DFT results

With r2SCAN+rVV10, we obtain for a self-trapped electron polaron in layered monoclinic GeSe$_{2}$ a trapping energy of 0.03 eV, a level below conduction band of 0.73 eV and a distortion energy of 0.70 eV. Calculations on a self-trapped hole in YAl3N4 (space group Cm) with r²SCAN yield a trapping energy of 0.18 eV, a level above valence band of 0.62 eV and a distortion energy of 0.44 eV. With r²SCAN, we obtain for a self-trapped hole (STH) in BeSe$_{4}$Zn$_{3}$ (space group I-42m) (remark: no self-trapped carrier was found) a trapping energy of 0.00 eV. Calculations on a self-trapped hole in Be(H2PO2)2 (space group P41212) with r2SCAN+rVV10 yield a trapping energy of 1.41 eV, a level above valence band of 4.51 eV, a distortion energy of 3.10 eV and a hopping barrier of 1.26 eV.